DFT results

With r²SCAN+rVV10, we obtain for Se6Tl2UZr2 in C2/m, monoclinic a U spin moment magnitude (with SOC) of 2.25 μ_B, a Zr spin moment magnitude (with SOC) of 0.25 μ_B and a total spin magnetization with SOC of 3.48 μB per formula unit.